{"formula": "SnBi2Te4", "sg": "I-4m2", "xc": "PET-OMAD-S (machine-learned potential)", "volume of the conventional unit cell (Z = 2) [Å³]": 474.9, "volume per atom [Å³]": 33.92}
{"formula": "Li2CaHf2N4", "sg": "#166", "xc": "r²SCAN+rVV10", "volume of the conventional unit cell (hexagonal axes) [Å³]": 301.9, "number of atoms in the cell": 27}